DFT results

Within r2SCAN, Sc2Co12Si7 (space group P-6) is found to have a volume per atom of 11.9 Å³ per atom. A neutral vacancy on the Mg sublattice (V_Mg) in Mg2SiTe4 (space group I-42m) (56-atom cell) was studied in HSE06, where its calculated largest gap near E_F equals 2.000 eV. Within HSE06, Ba2NbO4 (space group I4/mmm) is found to have a magnitude of the largest Nb magnetic moment within atomic spheres of 0.27 Bohr magnetons. A Ca-on-La substitution complexed with a vacancy on the La sublattice (Ca_La–V_La) in rhombohedral LaAlO3 (space group R-3c) was studied in HSE06 (remark: the host may rearrange around Ca_La–v_La(0)), where its pairing energy (neutral defects, energy released on pairing) equals 1.25 eV. Within HSE06, interstitial As diffusion in tetragonal SnO (q = -1) is found to have a migration barrier in the (0 0 1) plane of 0.97 eV. Ca2LaPt (space group Cmcm) was studied in r2SCAN, where its D(E_F) equals 0.93 per eV per atom. Within r²SCAN shifted to the HSE06 gap, FeBeSi (space group Fdd2) is found to have a calculated E_onset − E_g of 0.11 eV, a direct optical absorption onset E_onset at 10 μm⁻¹ of 1.69 eV, a direct absorption coefficient at 589 nm of 66 per μm and an ideal PCE at 0.5 μm absorber thickness (direct transitions only) of 27.6 %. Within r2SCAN, Ca2N2Se (space group P-1) is found to have an energy separation to the next valence band of the same spin of 0.05 eV.